Simulation summary

Calculations on AgAuF2 (space group I-42d) with r²SCAN yield a unit cell volume (Z = 4) of 236.2 Å³.
With r²SCAN, we obtain for MgMoO4 (space group P21/c) a unit cell volume of 640.5 Å³ and a number of atoms in the cell of 24.
With GGA-PBE, we obtain for Pt (space group Fm-3m) a unit cell volume of 62.44 Å³ and a number of atoms in the cell of 4.
With PET-OMat-S (machine-learned potential), we obtain for B5N2As3 (space group Imm2) a unit cell volume (Z = 2) of 208.0 Å³.
Calculations on O3-NaScO2 with DFT-LDA yield a unit cell volume (hexagonal axes) of 132.7 Å³ and a number of atoms in the cell of 12.
With PET-MAD-S 1.6+D3(BJ) (machine-learned potential), we obtain for ZnAt2 (space group P-3m1) a unit cell volume of 100.0 Å³, a number of formula units Z of 1 and a volume per atom of 33.34 Å³.
Calculations on milotaite (PdSbSe) with r²SCAN yield a unit cell volume of 260.9 Å³ and a number of formula units Z of 4.
Calculations on Mg15HgCd8Te8Se16 (space group P1) with HSEsol yield a unit cell volume of 1375 Å³ and a number of formula units Z of 1.
With r2SCAN+rVV10, we obtain for zincblende CdS (space group F-43m) a unit cell volume (8 atoms) of 200.3 Å³.
Calculations on ZnGa2GeO6 (space group R3) with r²SCAN yield a unit cell volume (hexagonal axes) of 293.1 Å³ and a number of formula units Z of 3.
With r2SCAN+rVV10, we obtain for ScAl4Bi (space group I4/mmm) a unit cell volume (Z = 4) of 497.3 Å³.
With DFT-LDA, we obtain for vacancy-ordered double perovskite Cs2PtI6 a unit cell volume of 1327 Å³ and a number of formula units Z of 4.